Computed values

Q: What does rev-vdW-DF2 give for B2 TiOs (space group Pm-3m) (remark: doubtful)?
A: The mean Fermi velocity ⟨vF⟩ is 6.805 10⁵ m/s.

Q: What does DFT-LDA give for NiAs-type nickel antimonide (at 15 GPa) (remark: doubtful)?
A: The mean Fermi velocity ⟨vF⟩ is 6.837 10⁵ m/s.